DFT results

Q: What does r²SCAN+U+rVV10 give for the cesium strontium manganese bromide Cs2SrMnBr6 (No. 164)?
A: The unit cell volume is 365.2 Å³, the number of atoms in the cell is 10 and the volume per atom is 36.52 Å³.

Task: estimate the DFT (LDA) result for GeSi3 (P3m1).
Answer: cell volume V 81.22 Å³ and number of formula units Z 1

Task: estimate the PET-OMat-S (machine-learned potential) result for AuZnGa2 (Cmcm).
Answer: conventional cell volume 294.3 Å³ and number of atoms in the cell 16

Q: What does DFT-PBEsol give for cubic CaRuO3 (Pm-3m) (remark: doubtful)?
A: The volume of the unit cell is 57.65 Å³, the number of formula units Z is 1 and the volume per atom is 11.53 Å³.